Calculated properties

Formula	Symmetry	Theory	Remark	Result
chalcopyrite copper gallium telluride	-	optB88-vdW	-	conduction-band effective mass 0.04 m_e
monoclinic NaLiSnAs₂	C2/m	r2SCAN+rVV10	-	mean Bader atomic volume of sodium 11.5 Å3; mean Bader atomic volume of lithium 3.5 Å3; mean Bader atomic volume of tin 26.5 Å3; mean Bader atomic volume of arsenic 40.8 Å3
tetragonal Rh₂AuIn	P4/mmm	DFT-r2SCAN	-	volume magnetization μ0M 0.13 T; P(EF) -37 %
rhombohedral K₃Na₃PbI₈	R-3m	r2SCAN+rVV10	-	convex hull distance ΔE_hull 9 meV/atom; atomisation energy per atom 2.80 eV/atom; crystallographic density Dx 3.93 g/cc; formation energy per atom including spin-orbit coupling -1.376 eV/atom
SrGa2Si2	P-3m1	DFT-r2SCAN	-	principal component of the electric field gradient at the strontium site 0.09 ×10²¹ V/m²; EFG asymmetry parameter η at the Sr site 0.00; magnitude of the Sr quadrupole coupling constant 0.636 MHz; highest Sr NQR frequency 0.106 MHz; principal component of the electric field gradient at the gallium site 4.25 ×10²¹ V/m²; EFG asymmetry parameter η at the Ga site 0.00
monoclinic Ba₂S₃	P2₁/c	DFT-r2SCAN	-	magnetic moment 0.00 μB/atom
a-Ga–Si–Te (12 at.% Ga, 15 at.% Si and 73 at.% Te)	-	a learned potential	-	dens. 4.886 g/cc; atomic density 27.83 atoms/nm³; mean number of nearest neighbours per atom 2.65
orthorhombic Y₂NiAg	Amm2	DFT-r2SCAN	-	450 nm reflectance 51 %; 550 nm reflectance 59 %; 633 nm reflectance 57 %; 650 nm reflectance 57 %
orthorhombic Be₃B	Pnma	DFT-r2SCAN	-	atomic volume 7.6 Å^3/atom
monoclinic Sc₂Al₃Si₂	C2/m	DFT-r2SCAN	-	imaginary part of the interband dielectric function at 3 eV 21; imaginary part of the interband dielectric function at 5 eV 10
TlNpO2(CO3)	P63/mmc	r2SCAN+U	-	occupation n_6s per Tl atom 1.9; mean energy of the filled thallium 6s states measured from the valence band edge -3.43 eV; occupation n_6p per Tl atom 0.4; mean energy of the filled thallium 6p states measured from the valence band edge -4.01 eV; occupation n_6d per Np atom 1.6; mean energy of the filled neptunium 6d states measured from the valence band edge -4.38 eV
R-3c Ni3C(01-12) on P2/c MgWO4(010)	-	r2SCAN+rVV10	this method failed a lab check: work of separation	work per unit area to separate the interface into two free surfaces 1.39 J/m²